Computed values

Within r2SCAN+rVV10, TiAg<sub>6</sub>Cl<sub>12</sub> (R-3) is found to have a unit cell volume (hexagonal axes, Z = 3) of 1302 Å³ and a volume per atom of 22.85 Å³.

Ta<sub>5</sub>Ge (P2/m) was studied in HSE12s, where its cell volume (6 atoms) equals 104.9 Å³.

Within r2SCAN, Ca2Pd3PtSb4 (P-4m2) is found to have a cell volume V of 226.3 Å³ and a number of formula units Z of 1.

Sn3PbS4 (Pm-3m) was studied in vdW-DF2, where its unit cell volume (Z = 1) equals 232.2 Å³ and its volume per atom equals 29.02 Å³.